Within r²SCAN+rVV10 with HSE06 band edges, a cubic AlAs (110)/monoclinic Cu2SnS3 (010) heterostructure is found to have a valence-band offset (AlAs minus Cu2SnS3) of -0.37 eV and a conduction-band offset (AlAs minus Cu2SnS3) of 1.01 eV. a tetragonal BaCu2O2 (001)/cubic GeTe (100) heterostructure was studied in r²SCAN+rVV10 with HSE06 band edges, where its valence-band offset (BaCu2O2 minus GeTe) equals -1.61 eV and its conduction-band offset (BaCu2O2 minus GeTe) equals 0.69 eV. Within r²SCAN+rVV10 with HSE06 band edges, a monoclinic MgWO4 (010)/rhombohedral TeO3 (10-11) heterostructure is found to have a valence-band offset (MgWO4 minus TeO3) of 0.800 eV and a conduction-band offset (MgWO4 minus TeO3) of 2.47 eV. Within r²SCAN+rVV10 with HSE06 band edges, a tetragonal ZnSiAs2 (110)/cubic Gd2O3 (110) heterostructure (remark: 4f levels left out) is found to have a valence-band offset (ZnSiAs2 minus Gd2O3) of 3.33 eV and a conduction-band offset (ZnSiAs2 minus Gd2O3) of -0.366 eV.